Simulation summary

Formula; Symmetry; Functional; Remark; Result
potassium palladium bromide (K2PdBr4); P4/mmm, no. 123; PET-MAD-S 1.6 (machine-learned potential); -; volume of the conventional unit cell (Z = 1) 237.6 Å³
Ag4Ge2S2Te3Se; P1, no. 1; DFT-HSE06; -; "volume of the conventional unit cell 327.7 Å³; number of formula units Z 1"
Gd-Fe-Ir compound GdFeIr; Imma, no. 74; DFT-PBE; -; "volume of the conventional unit cell 208.8 Å³; number of formula units Z 4"
Ga2NAs; Cm; PET-MAD-S 1.6 (machine-learned potential); -; "volume of the conventional unit cell 133.8 Å³; number of formula units Z 2"
rubidium rhodium sulfide (RbRhS2); R-3m, no. 166; PET-OMat-S (machine-learned potential); -; "volume of the conventional unit cell (hexagonal axes) 257.4 Å³; number of atoms in the cell 12"
Al2Ga2N3As; P3m1, no. 156; PET-OMat-S (machine-learned potential); -; "volume of the conventional unit cell (Z = 1) 109.4 Å³; volume per atom 13.67 Å³"
SnSiO4; C2221; DFT-PBEsol; -; "volume of the conventional unit cell 387.5 Å³; number of atoms in the cell 24; volume per atom 16.14 Å³"
Pt-Au compound Pt3Au; R-3m, no. 166; r2SCAN+rVV10; -; volume of the conventional unit cell (hexagonal axes, Z = 3) 187.1 Å³
PbClBr; P3m1, no. 156; DFT (LDA); -; volume of the conventional unit cell (3 atoms) 91.72 Å³
vanadium chromium cobalt arsenide (VCr2CoAs3); C2/m, no. 12; r2SCAN+rVV10; -; volume of the conventional unit cell (Z = 4) 425.9 Å³
lithium zirconium tungsten nitride (Li2ZrWN4); I-4, no. 82; DFT-r2SCAN; -; "volume of the conventional unit cell (Z = 2) 212.6 Å³; volume per atom 13.29 Å³"
Co-Ni compound CoNi6; C2/m, no. 12; MEAM (force field); -; "volume of the conventional unit cell 153.3 Å³; number of formula units Z 2"
magnesium mercury lead sulfide (MgHg2PbS4); P3m1, no. 156; MACE-MPA-0+D3(BJ) (machine-learned potential); -; volume of the conventional unit cell (16 atoms) 432.8 Å³
Cu2CdSiSe2Te2; C2, no. 5; PET-OMAD-S (machine-learned potential); -; volume of the conventional unit cell (16 atoms) 392.6 Å³
La4Sb2N; I4/mmm; r2SCAN+rVV10; -; "volume of the conventional unit cell 409.8 Å³; number of formula units Z 2; volume per atom 29.27 Å³"
Ir; -; GFN1-xTB (tight binding); -; "volume of the conventional unit cell (4 atoms) 60.99 Å³; volume per atom 15.25 Å³"
Mn-Fe-Os-Ir compound MnFeOsIr; P21/m, no. 11; DFT-r2SCAN; -; volume of the conventional unit cell (Z = 4) 211.5 Å³
silver copper iodide (AgCu2I3); I-4m2, no. 119; PET-OMat-S (machine-learned potential); -; "volume of the conventional unit cell 365.0 Å³; number of formula units Z 2"
SnZnTeSe; P3m1, no. 156; rev-vdW-DF2; -; "volume of the conventional unit cell 246.1 Å³; number of atoms in the cell 8"
LaRh2Si2N; I4/mmm, no. 139; MACE-MPA-0 (machine-learned potential); -; "volume of the conventional unit cell 189.5 Å³; number of formula units Z 2"
KIO4; I41/a; DFT-HSE06; -; "volume of the conventional unit cell (24 atoms) 429.1 Å³; volume per atom 17.88 Å³"
ordered W0.5Mo0.5S3; P4mm, no. 99; vdW-DF-cx; doubtful: it relaxed to a cell whose proportions differ from the given one's by over 8%; "volume of the conventional unit cell 227.9 Å³; number of atoms in the cell 8"
rubidium sodium iridium chloride (Rb2NaIrCl6); I4/m, no. 87; rMS-RPBEl; -; "volume of the conventional unit cell 582.1 Å³; number of atoms in the cell 20"
cesium copper oxide (Cs2CuO3); C2/c, no. 15; r2SCAN+rVV10; -; "volume of the conventional unit cell (Z = 4) 559.4 Å³; volume per atom 23.31 Å³"